Formula & Symmetry & Case & Theory & Remark & Result \\
\hline
NbRh6Be5 intermetallic & Immm & - & r2SCAN & - & theoretical density 9.00 g/cm³; energy relative to competing phases 1 meV per atom; cohesion energy 5.47 eV per atom; density of states at the Fermi level 0.23 per eV per atom \\
Ba3Lu4O9 (barium lutetium oxide) & R32 & - & r2SCAN & - & electron Fröhlich parameter αe 3.29; conduction-band polaron binding energy 148 meV; electron polaron effective mass 1.3 m₀; Fröhlich polaron coupling constant for holes 4.98; E_bind of the hole polaron 233 meV; average longitudinal optical (LO) phonon energy 42 meV \\
MgZnSe2 & Pna21 & - & r2SCAN+rVV10 & - & Pugh's ductility index (B/G) 2.74; longitudinal wave velocity 4.52 km/s; shear sound velocity 2.24 km/s; average acoustic velocity 2.51 km/s; T_Debye 259 K; minimum lattice contribution to the thermal conductivity 0.60 W/mK \\
Eu2MgVO6 (europium magnesium vanadium oxide) & C2/m & - & HSE06 & - & calculated smallest direct gap 0.61 eV \\
MgTaPt6 intermetallic & P4/mmm & - & r2SCAN & - & wavelength at the reflectance minimum 600 nm; reflectance at the dip 54 % \\
anatase-type ZrO2 & - & (110) plane strained biaxially by -1.2% & r2SCAN & - & strain perpendicular to the (110) plane 1.521 % \\
Mn3Co2PtNi2 & Fmm2 & +1.2% biaxial strain in the (001) plane & PBEsol & doubtful & volume 11.6 Å³ per atom \\
PdCu3Ga8 intermetallic & Pm-3m & - & r2SCAN & - & CIE L* 84; CIELAB a* (+ red, − green) 2; CIELAB b* (+ yellow, − blue) -10; CIELAB chroma C* 10 \\
Mg3Ir5Si2 (magnesium iridium silicide) & P4/mbm & - & r2SCAN & - & shortest Ir–Si distance 2.32 Å; shortest Mg–Ir distance 2.65 Å; shortest Mg–Si distance 2.70 Å \\
zinc-blende BeTe & - & - & r2SCAN+rVV10 & - & heat of formation -0.46 eV per atom \\
Ta2NbWB4 (tantalum niobium tungsten boride) & Amm2 & - & r2SCAN & - & volume 11.0 Å³ per atom \\
Y3Ag4Ga4 intermetallic & Immm & - & r2SCAN & - & heat of formation -0.48 eV per atom \\
VCrRuAl intermetallic & F-43m & - & r2SCAN & - & volume 13.4 Å³ per atom \\
tetragonal PbTiO3 & P4mm & Ti on Pb's site & DD-RSH-CAM & further charges may be stable & ZPL energy for electron capture by the +2 charge state 2.38 eV; Franck–Condon shift for electron capture at charge +2 1.02 eV; avg. phonon energy (e⁻ capture at q = +2) 84 meV; lower-bound Huang-Rhys factor for capture of an electron by the defect with charge +2 12.2; classical NMP barrier (e⁻ capture, initial charge state +2) 0.45 eV; Eem (radiative e⁻ capture, initial charge +2) 1.36 eV \\
PbY8Ta3O21 (lead yttrium tantalum oxide) & C2 & (001) facet & r2SCAN & - & surface energy per unit area 1.20 J/m^2 \\
HfAgGa2 intermetallic & P4/mmm & - & SCAN & doubtful & average vF 7.546 10⁵ m/s \\
Ni2Pd3O8 (nickel palladium oxide) & C2/m & - & r2SCAN+U & - & electron DOS mass mde 5.6 m₀; effective density of states at the conduction band edge at 300 K 3.3e+20 cm⁻³; energy difference from the first conduction band to the next with the same spin 0.43 eV; hole effective mass 3.0 m₀; DOS effective mass m*_DOS (holes) 3.1 m₀; effective density of states in the valence band at 300 K 1.4e+20 cm⁻³ \\
NiSbO4 & I41md & - & HSE06 & - & calculated band gap Eg 0.64 eV \\
SrBe2PAs & I4mm & - & LDA & - & calculated band gap Eg 0.57 eV \\
Pt2AuZn7 intermetallic & P3m1 & - & r2SCAN & - & CIE L* 91; CIELAB a* (+ red, − green) 0.00; CIELAB b* (+ yellow, − blue) 15; CIELAB chroma C* 15 \\
Ca3RhCu3 intermetallic & C2/m & - & r2SCAN & - & closest Cu–Cu contact distance 2.40 Å; shortest Rh–Cu distance 2.45 Å; shortest Ca–Cu distance 2.92 Å \\
Hf2AlN (hafnium aluminum nitride) & R-3m & - & r2SCAN & - & Hf 5d electron count per atom (filled states) 2.8; centroid of the occupied Hf 5d PDOS (EF = 0) -3.23 eV; Al 3p electron count per atom (filled states) 2.2; centroid of the occupied Al 3p PDOS (EF = 0) -3.13 eV; N 2p electron count per atom (filled states) 4.0; centroid of the occupied N 2p PDOS (EF = 0) -5.96 eV \\
Ba2Ag2SeS2 & C2/m & - & r2SCAN+rVV10 & - & bulk elastic modulus 47 GPa \\
BaTiSe3 (barium titanium selenide) & P63/mmc & - & r2SCAN+rVV10 & - & ωp 1.32 eV; rms Fermi velocity ⟨v_F²⟩^(1/2) 2.77 ×10⁵ m/s; product of resistivity and mean free path 87.0 ×10⁻¹⁶ Ω m²; lowest Drude plasma frequency 1.02 eV; largest principal plasma frequency 1.79 eV; ρλ along the most favorable axis 52.0 ×10⁻¹⁶ Ω m² \\
Co2Pd2Ni5 intermetallic & C2/m & (100) facet, 20.5 Å thick film & HSE06 & - & E_vac − EF 4.13 eV \\
AgScSe2 (silver scandium selenide) & P3m1 & - & DD-r2SCANH & - & calculated lowest direct bandgap 2.437 eV \\
MgV4O9 (magnesium vanadium oxide) & P4/n & - & r2SCAN+U & - & largest atomic magnetic moment 0.71 Bohr magnetons; net magnetization 0.00 T; magnetic energy difference ΔE = E_other − EFM (lowest-energy other order) -3 meV per magnetic atom \\
CaYSc2Se4 (calcium yttrium scandium selenide) & P2/m & - & r2SCAN & - & CIE L* 55; CIELAB a* (+ red, − green) 23; CIELAB b* (+ yellow, − blue) 39; CIELAB chroma C* 46 \\
Li2Cu4TiWTe8 & I-4m2 & - & r2SCAN & - & heat of formation -0.43 eV per atom \\
Ag2GaAlSe4 & I-4 & interstitial H & r2SCAN+rVV10 with HSE06 band edges & - & ε(+1/-1) − Ev 1.29 eV; Ec − ε(+1/-1) 0.59 eV \\
CaBi2O4 & C2/c & O vacancy, site 8f at 0.1 0.06 0.28, in the growth that favours it most & r2SCAN with HSE06 band edges & further charges may be stable & formation energy ΔEf with the Fermi level at the center of the bandgap 0.62 eV \\
tetragonal BaTiO3 (100) on a zircon-type ZrSiO4 (100) substrate & - & - & r2SCAN+rVV10 & - & ideal work of separation 1.15 J/m^2; shortest nearest-neighbor distance across the interface 1.91 Å \\